{"formula": "Ag2Te4O11", "sg": "P-1", "xc": "r2SCAN + SOC", "remark": "The holes are so heavy that they may hop rather than move in bands, which the calculation assumes", "intrinsic S at 900 K [μV/K]": -917}
{"formula": "orthorhombic CaAg₂GeSe₄", "sg": "I222, no. 23", "xc": "r2SCAN + SOC", "remark": "The undoped crystal's own electrons and holes change the coefficient by 10 μV/K or more up to 10¹⁸ per cm³ at 300 K, up to 10¹⁹ at 600 K and up to 10¹⁹ at 900 K, and the second set's often at heavier doping and lower temperature too. Those values hang on the gap, and on giving electrons and holes the same relaxation time. r2SCAN usually makes a gap too narrow. HSE06 gives these bands a gap of 0.63 eV", "intrinsic S at 300 K [μV/K]": -16, "intrinsic S at 600 K [μV/K]": -7, "intrinsic S at 900 K [μV/K]": -1}
{"formula": "TaRuP", "sg": "Pnma", "xc": "HSE06 + SOC", "intrinsic S at 300 K [μV/K]": -3, "intrinsic S at 600 K [μV/K]": -4, "intrinsic S at 900 K [μV/K]": -5}
{"formula": "monoclinic RbSb₂", "sg": "C2/m, no. 12", "xc": "HSE06 + SOC", "intrinsic S at 600 K [μV/K]": -226, "intrinsic S at 900 K [μV/K]": -160}
{"formula": "Ag2ZnSnTeS3", "sg": "Cm", "xc": "r2SCAN + SOC", "remark": "The undoped crystal's own electrons and holes change the coefficient by 10 μV/K or more up to 10¹⁹ per cm³ at 600 K and up to 10²⁰ at 900 K, and the second set's often at heavier doping and lower temperature too. Those values, of which some even have their sign reversed, hang on the gap, and on giving electrons and holes the same relaxation time. r2SCAN usually makes a gap too narrow. HSE06 gives these bands a gap of 0.89 eV", "intrinsic Seebeck coefficient along the direction of highest electrical conductivity at 600 K [μV/K]": 15, "intrinsic Seebeck coefficient along the direction of highest electrical conductivity at 900 K [μV/K]": 46, "zero-doping Seebeck coefficient at 300 K in the second most conductive principal direction [μV/K]": -602, "zero-doping Seebeck coefficient at 600 K in the second most conductive principal direction [μV/K]": -318, "zero-doping Seebeck coefficient at 900 K in the second most conductive principal direction [μV/K]": -247}
{"formula": "hexagonal KSnSb", "sg": "P6₃mc, no. 186", "xc": "HSE06 + SOC", "thermoelectric power of the undoped crystal parallel to the a axis at 300 K [μV/K]": -766, "thermoelectric power of the undoped crystal parallel to the a axis at 600 K [μV/K]": -507, "thermoelectric power of the undoped crystal parallel to the a axis at 900 K [μV/K]": -399, "Seebeck coefficient along c at zero doping and T = 300 K [μV/K]": 669, "Seebeck coefficient along c at zero doping and T = 600 K [μV/K]": 334, "Seebeck coefficient along c at zero doping and T = 900 K [μV/K]": 226}
{"formula": "CuAu-ordered InGaP₂", "xc": "HSE06 + SOC", "thermoelectric power of the undoped crystal parallel to the a axis at 900 K [μV/K]": -509, "Seebeck coefficient along c at zero doping and T = 900 K [μV/K]": -460}
{"formula": "rhombohedral germanium selenide", "sg": "R3̄m, no. 166", "xc": "r2SCAN + SOC", "remark": "The undoped crystal's own electrons and holes change the coefficient by 10 μV/K or more up to 10¹⁹ per cm³ at 300 K, up to 10²⁰ at 600 K and up to 10²⁰ at 900 K, and the second set's often at heavier doping and lower temperature too. Those values, of which some even have their sign reversed, hang on the gap, and on giving electrons and holes the same relaxation time. r2SCAN usually makes a gap too narrow. HSE06 gives these bands a gap of 0.19 eV", "thermoelectric power of the undoped crystal parallel to the a axis at 300 K [μV/K]": -149, "thermoelectric power of the undoped crystal parallel to the a axis at 600 K [μV/K]": -115, "thermoelectric power of the undoped crystal parallel to the a axis at 900 K [μV/K]": -100, "Seebeck coefficient along c at zero doping and T = 300 K [μV/K]": -3, "Seebeck coefficient along c at zero doping and T = 600 K [μV/K]": -17, "Seebeck coefficient along c at zero doping and T = 900 K [μV/K]": -20}
{"formula": "rhombohedral AlSiTe", "sg": "R3̄m, no. 166", "xc": "r2SCAN + SOC", "remark": "The undoped crystal's own electrons and holes change the coefficient by 10 μV/K or more up to 10¹⁸ per cm³ at 900 K, and the second set's often at heavier doping and lower temperature too. Those values hang on the gap, and on giving electrons and holes the same relaxation time. r2SCAN usually makes a gap too narrow. HSE06 gives these bands a gap of 1.44 eV", "thermoelectric power of the undoped crystal parallel to the a axis at 600 K [μV/K]": -399, "thermoelectric power of the undoped crystal parallel to the a axis at 900 K [μV/K]": -359, "Seebeck coefficient along c at zero doping and T = 600 K [μV/K]": 676, "Seebeck coefficient along c at zero doping and T = 900 K [μV/K]": 486}
{"formula": "Tl2Au2P2Se6", "sg": "C2/m", "xc": "r2SCAN + SOC", "remark": "The undoped crystal's own electrons and holes change the coefficient by 10 μV/K or more up to 10¹⁸ per cm³ at 900 K, and the second set's often at heavier doping and lower temperature too. Those values hang on the gap, and on giving electrons and holes the same relaxation time. r2SCAN usually makes a gap too narrow. HSE06 gives these bands a gap of 1.55 eV", "intrinsic Seebeck coefficient along the direction of highest electrical conductivity at 600 K [μV/K]": -486, "intrinsic Seebeck coefficient along the direction of highest electrical conductivity at 900 K [μV/K]": -363, "zero-doping Seebeck coefficient at 600 K in the second most conductive principal direction [μV/K]": -399, "zero-doping Seebeck coefficient at 900 K in the second most conductive principal direction [μV/K]": -296, "thermopower S at 600 K (undoped, direction of third-highest electrical conductivity) [μV/K]": -635, "thermopower S at 900 K (undoped, direction of third-highest electrical conductivity) [μV/K]": -438}
{"formula": "orthorhombic Cu₃AsSe₂S₂", "sg": "Fmm2, no. 42", "xc": "r2SCAN + SOC", "remark": "The undoped crystal's own electrons and holes change the coefficient by 10 μV/K or more up to 10²¹ per cm³ at 300 K, up to 10²¹ at 600 K and up to 10²¹ at 900 K, and the second set's often at heavier doping and lower temperature too. Those values hang on the overlap, and on giving electrons and holes the same relaxation time. r2SCAN can close a real gap", "Seebeck coefficient along c at zero doping and T = 300 K [μV/K]": 48, "Seebeck coefficient along c at zero doping and T = 600 K [μV/K]": 82, "Seebeck coefficient along c at zero doping and T = 900 K [μV/K]": 102}
{"formula": "orthorhombic Ba₂YGeS₅", "sg": "Cmc2₁, no. 36", "xc": "r2SCAN + SOC", "remark": "The undoped crystal's own electrons and holes change the coefficient by 10 μV/K or more up to 10²¹ per cm³ at 300 K, up to 10²¹ at 600 K and up to 10²¹ at 900 K, and the second set's often at heavier doping and lower temperature too. Those values, of which some even have their sign reversed, hang on the overlap, and on giving electrons and holes the same relaxation time. r2SCAN can close a real gap. HSE06 gives these bands no gap", "Seebeck coefficient along c at zero doping and T = 300 K [μV/K]": 13, "Seebeck coefficient along c at zero doping and T = 600 K [μV/K]": 24, "Seebeck coefficient along c at zero doping and T = 900 K [μV/K]": 32}
{"formula": "tetragonal ThGeTe", "sg": "I4/mmm, no. 139", "xc": "HSE06 + SOC", "intrinsic S at 600 K [μV/K]": -10}
{"formula": "tetragonal Ga₄SnSb₂Te", "sg": "I4̄2m, no. 121", "xc": "r2SCAN + SOC", "remark": "The undoped crystal's own electrons and holes change the coefficient by 10 μV/K or more up to 10¹⁸ per cm³ at 600 K and up to 10¹⁹ at 900 K, and the second set's often at heavier doping and lower temperature too. Those values, of which some even have their sign reversed, hang on the gap, and on giving electrons and holes the same relaxation time. r2SCAN usually makes a gap too narrow. HSE06 gives these bands a gap of 0.63 eV", "thermoelectric power of the undoped crystal parallel to the a axis at 300 K [μV/K]": -354, "thermoelectric power of the undoped crystal parallel to the a axis at 600 K [μV/K]": -217, "thermoelectric power of the undoped crystal parallel to the a axis at 900 K [μV/K]": -190, "Seebeck coefficient along c at zero doping and T = 300 K [μV/K]": -353, "Seebeck coefficient along c at zero doping and T = 600 K [μV/K]": -206, "Seebeck coefficient along c at zero doping and T = 900 K [μV/K]": -176}
{"formula": "orthorhombic TlAgSe", "sg": "Pnma, no. 62", "xc": "r2SCAN + SOC", "remark": "The undoped crystal's own electrons and holes change the coefficient by 10 μV/K or more up to 10¹⁸ per cm³ at 600 K and up to 10¹⁹ at 900 K, and the second set's often at heavier doping and lower temperature too. Those values, of which some even have their sign reversed, hang on the gap, and on giving electrons and holes the same relaxation time. r2SCAN usually makes a gap too narrow. HSE06 gives these bands a gap of 0.99 eV", "intrinsic S at 600 K [μV/K]": -308, "intrinsic S at 900 K [μV/K]": -213}
{"formula": "orthorhombic PtSnTe", "sg": "Pca2₁, no. 29", "xc": "HSE06 + SOC", "thermoelectric power of the undoped crystal parallel to the a axis at 300 K [μV/K]": 34, "thermoelectric power of the undoped crystal parallel to the a axis at 600 K [μV/K]": 17, "thermoelectric power of the undoped crystal parallel to the a axis at 900 K [μV/K]": 9, "Seebeck tensor component S_bb at 300 K without doping [μV/K]": 353, "Seebeck tensor component S_bb at 600 K without doping [μV/K]": 256, "Seebeck tensor component S_bb at 900 K without doping [μV/K]": 173}
{"formula": "rhombohedral BiAsSe₃", "sg": "R3m, no. 160", "xc": "r2SCAN + SOC", "remark": "The undoped crystal's own electrons and holes change the coefficient by 10 μV/K or more up to 10¹⁹ per cm³ at 600 K and up to 10²⁰ at 900 K, and the second set's often at heavier doping and lower temperature too. Those values, of which some even have their sign reversed, hang on the gap, and on giving electrons and holes the same relaxation time. r2SCAN usually makes a gap too narrow. HSE06 gives these bands a gap of 0.46 eV", "thermoelectric power of the undoped crystal parallel to the a axis at 600 K [μV/K]": -92, "thermoelectric power of the undoped crystal parallel to the a axis at 900 K [μV/K]": -83, "Seebeck coefficient along c at zero doping and T = 600 K [μV/K]": 166, "Seebeck coefficient along c at zero doping and T = 900 K [μV/K]": 170}
{"formula": "Ru4Al3B2", "sg": "P4/mmm", "xc": "HSE06 + SOC", "thermoelectric power of the undoped crystal parallel to the a axis at 300 K [μV/K]": -2, "thermoelectric power of the undoped crystal parallel to the a axis at 600 K [μV/K]": 0, "thermoelectric power of the undoped crystal parallel to the a axis at 900 K [μV/K]": 4, "Seebeck coefficient along c at zero doping and T = 300 K [μV/K]": -1, "Seebeck coefficient along c at zero doping and T = 600 K [μV/K]": -1, "Seebeck coefficient along c at zero doping and T = 900 K [μV/K]": 0}
{"formula": "hexagonal DyCuPb", "sg": "P6₃mc, no. 186", "xc": "HSE", "thermoelectric power of the undoped crystal parallel to the a axis at 300 K [μV/K]": -10, "thermoelectric power of the undoped crystal parallel to the a axis at 600 K [μV/K]": -19, "thermoelectric power of the undoped crystal parallel to the a axis at 900 K [μV/K]": -25, "Seebeck coefficient along c at zero doping and T = 300 K [μV/K]": -12, "Seebeck coefficient along c at zero doping and T = 600 K [μV/K]": -23, "Seebeck coefficient along c at zero doping and T = 900 K [μV/K]": -31}
{"formula": "tetragonal thallium monosulfide", "sg": "I4/mcm, no. 140", "xc": "r2SCAN + SOC", "remark": "The undoped crystal's own electrons and holes change the coefficient by 10 μV/K or more up to 10¹⁸ per cm³ at 600 K and up to 10¹⁹ at 900 K, and the second set's often at heavier doping and lower temperature too. Those values, of which some even have their sign reversed, hang on the gap, and on giving electrons and holes the same relaxation time. r2SCAN usually makes a gap too narrow. HSE06 gives these bands a gap of 1.04 eV", "intrinsic S at 300 K [μV/K]": -288, "intrinsic S at 600 K [μV/K]": -181, "intrinsic S at 900 K [μV/K]": -138}
{"formula": "Cd4Te3S", "sg": "Pmm2", "xc": "HSE06 + SOC", "intrinsic S at 600 K [μV/K]": -613, "intrinsic S at 900 K [μV/K]": -423}
{"formula": "AgScSe2", "sg": "P-3m1", "xc": "HSE06 + SOC", "intrinsic S at 900 K [μV/K]": 196}
{"formula": "monoclinic AgBi₂Se₃Cl", "sg": "P2₁/m, no. 11", "xc": "r2SCAN + SOC", "remark": "The undoped crystal's own electrons and holes change the coefficient by 10 μV/K or more up to 10¹⁸ per cm³ at 600 K and up to 10¹⁹ at 900 K, and the second set's often at heavier doping and lower temperature too. Those values hang on the gap, and on giving electrons and holes the same relaxation time. r2SCAN usually makes a gap too narrow. HSE06 gives these bands a gap of 0.81 eV", "intrinsic S at 300 K [μV/K]": -70, "intrinsic S at 600 K [μV/K]": 26, "intrinsic S at 900 K [μV/K]": 58}
{"formula": "tetragonal ZrSnTe", "sg": "P4/nmm, no. 129", "xc": "HSE06 + SOC", "intrinsic S at 600 K [μV/K]": 16, "intrinsic S at 900 K [μV/K]": 23}